Crystal	Space group	System	Method	Remark	Result
Y4Si2O7S3	I41/amd	O vacancy, site 32i at 0.12 0.11 0.04	r²SCAN with HSE06 band edges	further charges may be stable	ZPL position for hole capture by a center of charge +1 1.96 eV
Pa₃RbS₆	P2₁/m	-	r²SCAN+rVV10	-	centre of gravity of the occupied S 3p states with respect to the Fermi energy -4.11 eV